Computed values

formula	symmetry	theory	result
Ba3ZrNb2O9	P-3m1	HSE06	size of the largest magnetic moment inside any niobium atomic sphere 0.36 μ_B
tetragonal MnNi₂Cu	P4/mmm, No. 123	r²SCAN + spin-orbit coupling	net spin magnetization 1.23 T